First-principles data

Crystal; Space group; System; Theory; Cleaving energy [J/m²]
rhombohedral YBiSSe2; R3m; two-dimensional crystal, 3-layer slab; DFT-LDA; 0.41
monoclinic W2MoS4Se2; Cm; two-dimensional crystal, 2-layer slab; PBE+D3(BJ); 0.59
Bi2InSbTe6; Pm; sheet, 1 layer; MACE-MPA-0+D3(BJ) (machine-learned potential); 0.49
trigonal InGaSe2; P3m1; two-dimensional crystal, 2-layer slab; DFT-LDA; 0.16
monoclinic In3Ga3Se4Te2; Cm; two-dimensional crystal, 2-layer slab; PBE+D3(BJ); 0.32
rhombohedral WSSe; R3m; two-dimensional crystal, 2-layer slab; DFT-LDA; 0.24
rhombohedral ZrNBr; R-3m; two-dimensional crystal, layer count 1; PBE+D3(BJ); 0.31
rhombohedral InGaSSe; R3m; two-dimensional crystal, layer count 1; MACE-MPA-0+D3(BJ) (machine-learned potential); 0.34
monoclinic Sn4S7Se; Cm; two-dimensional crystal, layer count 1; PBE+D3(BJ); 0.33
Sn7ZnO8; Cm; sheet, 1 layer; PBE+D3(BJ); 0.49
rhombohedral Sb2SeTe2; R-3m; two-dimensional crystal, layer count 1; DFT-LDA; 0.42
alpha-SnO; P4/nmm; sheet, 2 layers; rev-vdW-DF2; 0.42
monoclinic In2SeS; Cm; two-dimensional crystal, 2-layer slab; PET-OMAD-S+D3(BJ) (machine-learned potential); 0.50
rhombohedral Bi2SSeTe; R3m; two-dimensional crystal, 3-layer slab; PBE+D3(BJ); 0.46
monoclinic TiSn2S4Se2; Cm; two-dimensional crystal, layer count 1; DFT-LDA; 0.23
2H-MoTe2; P6_3/mmc; two-dimensional crystal, 4-layer slab; r2SCAN+rVV10; 0.38
trigonal InGaSeTe; P3m1; two-dimensional crystal, layer count 1; PBE+D3(BJ); 0.25
monoclinic NbWN2Cl2; Cm; two-dimensional crystal, 2-layer slab; DFT-LDA; 0.44
orthorhombic BN; Fmm2; two-dimensional crystal, 4-layer slab; DFT-LDA; 0.15
tetragonal Bi2OS2; P4/nmm; two-dimensional crystal, 2-layer slab; r2SCAN+D3(BJ); 0.62
trigonal In2TeSe; P3m1; two-dimensional crystal, 3-layer slab; rev-vdW-DF2; 0.27
In3Te4; R-3m; sheet, 1 layer; DFT-LDA; 0.26
rhombohedral InSe; R3m; two-dimensional crystal, layer count 1; PET-MAD-S 1.6+D3(BJ) (machine-learned potential); 0.30
trigonal Ge2Sb2Se5; P-3m1; two-dimensional crystal, layer count 1; rev-vdW-DF2; 0.32
3R-MoSe2; R3m; two-dimensional crystal, 4-layer slab; PBE+D3(BJ); 0.57
ZrSnS2Se2; Pm; sheet, 2 layers; DFT-LDA; 0.21
graphite (C); P6_3/mmc; two-dimensional crystal, 3-layer slab; DFT-LDA; 0.13
monoclinic YNbSe4; P2/m; two-dimensional crystal, layer count 1; PBE+D3(BJ); 0.49
Sb4S3Se3; P2/m; sheet, 2 layers; PBE+D3(BJ); 0.32
rhombohedral Bi2Se3; R-3m; sheet, 2 layers; r2SCAN+D3(BJ); 0.32
rhombohedral SnHfO3; R-3; two-dimensional crystal, 2-layer slab; rev-vdW-DF2; 0.19
rhombohedral Bi2Te3; R-3m; two-dimensional crystal, 3-layer slab; DFT-LDA; 0.39